First-principles data

Er<sub>3</sub>O<sub>2</sub>F<sub>5</sub> (Pnma, No. 62)
functional: DFT (r2SCAN)
bulk modulus: 121 GPa

hafnium copper oxide Hf<sub>3</sub>CuO (Cmcm, No. 63)
functional: Ziman's formula (on r2SCAN's electron-phonon coupling, with PBEsol's spin-orbit correction)
rise of the phonon-limited resistivity with temperature at 300 K in r2SCAN, with any correction for spin-orbit coupling: 0.353 % per K